Calculated properties

QSGW+BSE run on elpasolite K2LiAlH6 finished: lowest direct exciton binding energy = 0.648 eV, n(589 nm) with excitonic effects = 1.816
r2SCAN run on Sn3As2P (space group I4/mmm, no. 139) finished: ε″ (interband, 0.5 eV) = 8.0, ε″ (interband, 0.75 eV) = 3.0, ε″ (interband, 1 eV) = 2.1, ε″ (interband, 1.25 eV) = 3.7, ε″ (interband, 1.5 eV) = 12, ε″ (interband, 2 eV) = 53